According to r²SCAN+rVV10, amorphous Si60Bi25Hf15 oxide (remark: a learned potential made the glass) has a mean Born charge (Bi) of 3.69 e, a mean Born charge (Hf) of 4.52 e, a mean Born charge (O) of -1.93 e and a mean Born charge (Si) of 3.42 e.
At the r²SCAN+rVV10 level, melt-quenched amorphous SiO$_2$-GeO$_2$-Al$_2$O$_3$ (molar ratio 76.3:16.1:7.5) (remark: a learned potential made the glass) shows a mean Born charge (Al) of 2.69 e, a mean Born charge (Ge) of 3.13 e, a mean Born charge (O) of -1.61 e and a mean Born charge (Si) of 3.19 e.
At the r²SCAN+rVV10 level, melt-quenched amorphous Al$_2$O$_3$-SiO$_2$-Bi$_2$O$_3$ (molar ratio 56.8:30.5:12.7) (remark: a learned potential made the glass) shows a mean Born charge (Al) of 2.80 e, a mean Born charge (Bi) of 3.89 e, a mean Born charge (O) of -1.92 e and a mean Born charge (Si) of 3.20 e.
According to r²SCAN+rVV10, melt-quenched amorphous Ta$_2$O$_5$-TiO$_2$ (molar ratio 81.8:18.2) (remark: a learned potential made the glass) has a mean Born charge (O) of -2.54 e, a mean Born charge (Ta) of 6.32 e and a mean Born charge (Ti) of 5.29 e.
According to r²SCAN+rVV10, melt-quenched amorphous Se$_{55}$Ge$_{28}$Te$_{17}$ (remark: a learned potential made the glass) has a mean Born charge (Ge) of 2.38 e, a mean Born charge (Se) of -1.25 e and a mean Born charge (Te) of 0.05 e.
At the r²SCAN+rVV10 level, amorphous Sn71Zn22Ga7 oxide (remark: a learned potential made the glass) shows a mean Born charge (Ga) of 3.05 e, a mean Born charge (O) of -2.06 e, a mean Born charge (Sn) of 4.07 e and a mean Born charge (Zn) of 2.24 e.
According to r²SCAN+rVV10, amorphous Hf48Ti22La20Ba10 oxide (remark: a learned potential made the glass) has a mean Born charge (Ba) of 2.86 e, a mean Born charge (Hf) of 4.86 e, a mean Born charge (La) of 4.24 e, a mean Born charge (O) of -2.45 e and a mean Born charge (Ti) of 4.34 e.
According to r²SCAN+rVV10, amorphous Si84Ba6Al5B5 oxynitride with 80% N (remark: a learned potential made the glass) has a mean Born charge (Al) of 2.86 e, a mean Born charge (B) of 1.97 e, a mean Born charge (Ba) of 2.74 e, a mean Born charge (N) of -2.36 e, a mean Born charge (O) of -2.00 e and a mean Born charge (Si) of 3.19 e.
According to r²SCAN+rVV10, melt-quenched amorphous Se$_{42}$As$_{35}$Ge$_{23}$ (remark: a learned potential made the glass) has a mean Born charge (As) of 0.27 e, a mean Born charge (Ge) of 2.13 e and a mean Born charge (Se) of -1.38 e.
At the r²SCAN+rVV10 level, melt-quenched amorphous Ta$_2$O$_5$-Y$_2$O$_3$-SiO$_2$ (molar ratio 46.8:33.3:19.8) (remark: a learned potential made the glass) shows a mean Born charge (O) of -2.34 e, a mean Born charge (Si) of 3.69 e, a mean Born charge (Ta) of 5.66 e and a mean Born charge (Y) of 4.01 e.
At the r²SCAN+rVV10 level, amorphous Ta47Bi19Hf18Ti16 oxide (remark: a learned potential made the glass) shows a mean Born charge (Bi) of 4.35 e, a mean Born charge (Hf) of 5.32 e, a mean Born charge (O) of -2.56 e, a mean Born charge (Ta) of 6.15 e and a mean Born charge (Ti) of 4.94 e.
At the r²SCAN+rVV10 level, melt-quenched amorphous HfO$_2$-SiO$_2$-La$_2$O$_3$ (molar ratio 56:29.7:14.3) (remark: a learned potential made the glass) shows a mean Born charge (Hf) of 4.80 e, a mean Born charge (La) of 4.18 e, a mean Born charge (O) of -2.27 e and a mean Born charge (Si) of 3.40 e.
At the r²SCAN+rVV10 level, melt-quenched amorphous TiO$_2$-Nb$_2$O$_5$-Ta$_2$O$_5$-Bi$_2$O$_3$ (molar ratio 46.2:20:18.5:15.4) (remark: a learned potential made the glass) shows a mean Born charge (Bi) of 4.58 e, a mean Born charge (Nb) of 6.04 e, a mean Born charge (O) of -2.59 e, a mean Born charge (Ta) of 6.38 e and a mean Born charge (Ti) of 5.17 e.
At the r²SCAN+rVV10 level, melt-quenched amorphous Si$_{0.75}$Al$_{0.25}$O$_{0.73}$N$_{0.76}$ (remark: a learned potential made the glass) shows a mean Born charge (Al) of 2.76 e, a mean Born charge (N) of -2.23 e, a mean Born charge (O) of -1.91 e and a mean Born charge (Si) of 3.22 e.
At the r²SCAN+rVV10 level, melt-quenched amorphous HfO$_2$-Ta$_2$O$_5$-Y$_2$O$_3$ (molar ratio 71:21.9:7.1) (remark: a learned potential made the glass) shows a mean Born charge (Hf) of 5.10 e, a mean Born charge (O) of -2.49 e, a mean Born charge (Ta) of 5.91 e and a mean Born charge (Y) of 4.02 e.
At the r²SCAN+rVV10 level, melt-quenched amorphous Te$_{47}$S$_{21}$Sb$_{17}$Ge$_{15}$ (remark: a learned potential made the glass) shows a mean Born charge (Ge) of 2.50 e, a mean Born charge (S) of -2.21 e, a mean Born charge (Sb) of 3.39 e and a mean Born charge (Te) of -1.06 e.